First-principles data

Calculations on ZnInNO (Pmc21) with PET-MAD-S 1.6 (machine-learned potential) yield a conventional cell volume of 110.6 Å³, a number of atoms in the cell of 8 and a volume per atom of 13.82 Å³.
With HSE06, we obtain for Ca1 Ge1 Zn1 (P63/mmc) a cell volume of 132.2 Å³, a number of atoms in the cell of 6 and a volume per atom of 22.03 Å³.
With PBE, we obtain for Bi2 Ca1 Mg2 (P-3m1) a unit cell volume (5 atoms) of 153.3 Å³ and a volume per atom of 30.66 Å³.
With PBEsol, we obtain for Hf3CdHg2Ga6 (C2/m) a unit cell volume of 427.3 Å³ and a number of atoms in the cell of 24.
Calculations on CaMg3Rh4N4 (I4/mmm) with r2SCAN yield a volume of the conventional unit cell of 316.8 Å³, a number of atoms in the cell of 24 and a volume per atom of 13.20 Å³.
Calculations on Ag1 Ga2 Sc8 (C2/m) with r2SCAN yield a unit cell volume of 486.4 Å³ and a number of formula units Z of 2.
Calculations on RbTlSc2S4 (P-6m2) with r2SCAN yield a volume of the conventional unit cell (8 atoms) of 190.5 Å³ and a volume per atom of 23.81 Å³.
With r2SCAN+D3(BJ), we obtain for magnesium silicon arsenide (Pna21) a cell volume V (Z = 4) of 370.0 Å³.
Calculations on SnGe3S4 (Pmmm) with PBEsol yield a cell volume (8 atoms) of 161.2 Å³.
With HSE06, we obtain for InGaTe2 (R-3m) a conventional cell volume (hexagonal axes) of 332.9 Å³ and a number of formula units Z of 3.
Calculations on Bi2 Mn4 O9 (Pbam) with PBE+U yield a conventional cell volume (30 atoms) of 427.2 Å³.
Calculations on Co3 Ir1 (Pm-3m) with PBE yield a cell volume V (4 atoms) of 47.62 Å³ and a volume per atom of 11.90 Å³.